{"compound": "MgTa2Ti", "space_group": "P4/mmm", "method": "MACE-MPA-0 (machine-learned potential)", "volume of the unit cell [Å³]": 72.92, "number of atoms in the cell": 4}
{"compound": "CaPt3O4", "space_group": "Pm-3n", "method": "r2SCAN meta-GGA", "volume of the unit cell [Å³]": 195.4, "number of formula units Z": 2, "volume per atom [Å³]": 12.21}
{"compound": "NaB4C2N3", "space_group": "C2/c", "method": "r2SCAN meta-GGA", "volume of the unit cell [Å³]": 924.8, "number of atoms in the cell": 80}
{"compound": "LaPbTe2", "space_group": "P4/mmm", "method": "DFT (PBEsol)", "volume of the unit cell [Å³]": 133.9, "number of atoms in the cell": 4, "volume per atom [Å³]": 33.48}